| compound | space group | case | functional | result |
|---|---|---|---|---|
| SrGaSiH | P3m1 | +2.4% biaxial strain in the (10-10) plane | SOGGA | lowest optical phonon frequency at Γ (imaginary shown as negative) 125.1 cm⁻¹ |
| Al2Ge2O7 | P2_1/c | mobile holes (h⁺) | r2SCAN with spin–orbit coupling | Seebeck coefficient S at T = 900 K and doping concentration 1e+18 cm⁻³ 856 uV/K; Seebeck coefficient S at T = 900 K and doping concentration 1e+19 cm⁻³ 658 uV/K; Seebeck coefficient S at T = 900 K and doping concentration 1e+20 cm⁻³ 460 uV/K; Seebeck coefficient S at T = 900 K and doping concentration 1e+21 cm⁻³ 262 uV/K |